Computed values

r2SCAN meta-GGA run on amorphous W70Si19Ti11 (remark: a learned potential made the glass; some cells are partly ordered; not converged) finished: thermopower at 300 K = 0.2 uV/K
r2SCAN meta-GGA run on amorphous Ti50Cu29B21 (remark: a learned potential made the glass; not converged) finished: thermopower at 300 K = -0.7 uV/K
r2SCAN meta-GGA run on amorphous Ca80Al20 (remark: a learned potential made the glass; not converged) finished: thermopower at 300 K = 3.5 uV/K